Simulation summary

MnCuAu4 (C2/m); r2SCAN meta-GGA; elastic constant (C44) 49.4 GPa; elastic constant (C55) 29.7 GPa; elastic constant (C66) 63.2 GPa; elastic constant (C15) -12.4 GPa; elastic constant (C25) -1.6 GPa; elastic constant (C35) 12.3 GPa
monoclinic C6H10CoN2O8 (C2/c, #15); r2SCAN+U+rVV10; elastic constant (C11) 48.4 GPa; elastic constant (C12) 25.6 GPa; elastic constant (C13) 27.9 GPa; elastic constant (C22) 59.4 GPa; elastic constant (C23) 15.4 GPa; elastic constant (C33) 73.0 GPa
trigonal O6 Sn2 Zr1 (P-31m, #162); r2SCAN meta-GGA; elastic constant (C11) 357 GPa; elastic constant (C12) 162 GPa; elastic constant (C13) 147 GPa; elastic constant (C33) 239 GPa; elastic constant (C44) 133 GPa; elastic constant (C15) 11.4 GPa
monoclinic La6 O1 P2 Se3 (C2/m, #12); r2SCAN+rVV10; elastic constant (C46) -11.9 GPa
monoclinic Ag1 F6 Mg1 Zn1 (C2/c, #15); r2SCAN meta-GGA; elastic constant (C44) 32.3 GPa; elastic constant (C55) 29.4 GPa; elastic constant (C66) 32.5 GPa; elastic constant (C15) 11.8 GPa; elastic constant (C25) -1.3 GPa; elastic constant (C35) 9.4 GPa
triclinic Cu5 Mn2 O10 (P-1, #2); r2SCAN+U; elastic constant (C44) 43.6 GPa; elastic constant (C55) 43.6 GPa; elastic constant (C66) 56.9 GPa; elastic constant (C14) 4.2 GPa; elastic constant (C15) 28.5 GPa; elastic constant (C16) 24.9 GPa
triclinic C27H20Br2O3 (P1, #1); r2SCAN+rVV10; elastic constant (C11) 19.6 GPa; elastic constant (C12) 11.4 GPa; elastic constant (C13) 8.4 GPa; elastic constant (C22) 17.6 GPa; elastic constant (C23) 8.1 GPa; elastic constant (C33) 19.4 GPa
triclinic C18H36N8O8S2 (P-1, #2); r2SCAN+rVV10; elastic constant (C44) 30.0 GPa; elastic constant (C55) 20.0 GPa; elastic constant (C66) 16.4 GPa; elastic constant (C14) -8.3 GPa; elastic constant (C15) -15.9 GPa; elastic constant (C16) 0.0 GPa
hexagonal In1 La3 Mn1 S7 (P63, #173); r2SCAN meta-GGA; elastic constant (C11) 99.6 GPa; elastic constant (C12) 32.6 GPa; elastic constant (C13) 40.8 GPa; elastic constant (C33) 64.4 GPa; elastic constant (C44) 31.2 GPa
Dy4Ni13C4 (Cmmm); r2SCAN meta-GGA; elastic constant (C11) 287 GPa; elastic constant (C12) 142 GPa; elastic constant (C13) 106 GPa; elastic constant (C22) 271 GPa; elastic constant (C23) 114 GPa; elastic constant (C33) 284 GPa
tetragonal Ca1 Fe4 Si4 Zr1 (P4/mmm, #123); r2SCAN meta-GGA; elastic constant (C11) 163 GPa; elastic constant (C12) 120 GPa; elastic constant (C13) 82.7 GPa; elastic constant (C33) 227 GPa; elastic constant (C44) 82.4 GPa; elastic constant (C66) 96.8 GPa
CaSn2GeTe4 (P2/m); r2SCAN+rVV10; elastic constant (C11) 83.3 GPa; elastic constant (C12) 20.0 GPa; elastic constant (C13) 36.3 GPa; elastic constant (C22) 84.7 GPa; elastic constant (C23) 34.6 GPa; elastic constant (C33) 71.3 GPa